| Crystal | Space group | System | Functional | Median mean free path of heat-carrying phonons [nm] | v_median of heat-carrying phonons [km s⁻¹] | Median relaxation time of heat-carrying phonons [ps] |
|---|---|---|---|---|---|---|
| Cr4Cu2MgS8 | R-3m, rhombohedral | 300 K | r2SCAN | 26 | 3.3 | 6.7 |
| CuO10U3 | P-1, triclinic | 300 K | r2SCAN | 31 | 2.4 | 11 |
| Ca3O6U | R-3, rhombohedral | 300 K | r2SCAN | 56 | 2.7 | 19 |
| AlCuMg30O32 | P4/mmm, tetragonal | 600 K | r2SCAN | 41 | 5.9 | 6.8 |
| AgC2MgO6 | P-1, triclinic | 300 K | r2SCAN | 23 | 2.9 | 6.6 |
| AlSe | P63mc, hexagonal | 600 K | r2SCAN+rVV10 | 45 | 2.5 | 17 |
| Ba4CoNbO8 | Cmmm, orthorhombic | 300 K | r2SCAN+U | 50 | 2.5 | 18 |
| Sr2Cu(BO3)2 | P21/c | at 600 K | r2SCAN | 12 | 2.6 | 4.0 |
| olivine-type Mg2S4Sn | - | 300 K | r2SCAN | 32 | 2.7 | 12 |
| BiFeMg2O6 | R3, rhombohedral | 300 K | r2SCAN+U | 94 | 3.5 | 21 |
| Ca2Si | Fm-3m, cubic | 300 K | r2SCAN | 39 | 3.8 | 9.4 |
| H6K2O6Sn | R-3, rhombohedral | 300 K | r2SCAN | 14 | 2.6 | 4.9 |
| DyPtSb | F-43m, cubic | 300 K | r2SCAN | 24 | 1.8 | 13 |
| Ca3SeTe2 | Immm, orthorhombic | 300 K | r2SCAN+rVV10 | 48 | 2.2 | 22 |
| CuGa5O8 | F-43m, cubic | 300 K | r2SCAN | 14 | 2.9 | 4.9 |
| AgHfS4Sc | Imma, orthorhombic | 600 K | r2SCAN | 21 | 2.0 | 9.2 |
| CsTi2Cl7 | P21/m | at 300 K | r2SCAN+U+rVV10 | 7.5 | 1.6 | 5.2 |
| Ba3Zn5In2O11 | F-43m | at 300 K | r2SCAN | 73 | 2.4 | 19 |
| BiCoZr | F-43m, cubic | 600 K | r2SCAN | 28 | 2.4 | 11 |
| MnS3Y | Pnma, orthorhombic | 600 K | r2SCAN | 5.1 | 2.5 | 1.8 |
| Pt2SSe3 | P-3m1, trigonal | 600 K | r2SCAN+rVV10 | 53 | 2.4 | 19 |
| buetschliite-type K2MnO6Se2 | - | 300 K | r2SCAN+U | 3.3 | 2.4 | 1.3 |
| Cr5Ge3 | I4/mcm, tetragonal | 300 K | r2SCAN | 6.9 | 2.3 | 3.0 |
| CdS | P42/mnm, tetragonal | 300 K | r2SCAN+rVV10 | 28 | 1.6 | 15 |
| BiLiSr | Pnma, orthorhombic | 600 K | r2SCAN+rVV10 | 12 | 1.7 | 7.4 |
| BiGeKS4 | P21/c, monoclinic | 300 K | r2SCAN+rVV10 | 12 | 1.7 | 5.0 |
| AtCa2N | R-3m, rhombohedral | 300 K | r2SCAN | 19 | 2.2 | 11 |
| Ag3Cu3P2S8 | P1, triclinic | 300 K | r2SCAN | 29 | 1.8 | 12 |
| Ba2CoO6Te | Fm-3m, cubic | 300 K | r2SCAN+U | 24 | 2.9 | 8.1 |
| δ′-NNb | P63/mmc, hexagonal | 600 K | r2SCAN | 91 | 4.2 | 19 |
| AgCr4MnSe8 | F-43m, cubic | 600 K | r2SCAN | 54 | 1.9 | 19 |
| AlB2Li3O6 | P-1, triclinic | 300 K | r2SCAN | 33 | 3.8 | 7.1 |